DFT results

DFT (r2SCAN) gives La3CoGe2 (space group Pnma) a magnetic moment per atom of 0.01 μB per atom.
DFT (PBEsol) predicts that Fe5Ni6Al (space group Immm) (+0.75% uniaxial strain parallel to [001]) has a magnetic moment per atom of 1.29 μB per atom.
DFT (r2SCAN) gives Cd4BeSe5 (space group I-4) a magnetic moment per atom of 0.00 μB per atom.
DFT (r2SCAN) predicts that RbNa4Cu3F12 (space group Im-3) has a magnetic moment per atom of 0.10 μB per atom.
hybrid DFT (HSE06) gives Be2SeS (space group P3m1) a magnetic moment per atom of 0.00 μB per atom.
DFT (r2SCAN) predicts that ZrNb3 (space group Fm-3m) has a magnetic moment per atom of 0.00 μB per atom.
WC gives CaCrRh2 (space group P4/mmm) (P = 9 GPa) a magnetic moment per atom of 0.47 μB per atom.
DFT (r2SCAN) gives ScMoO4 (space group Pbcn) a magnetic moment per atom of 0.00 μB per atom.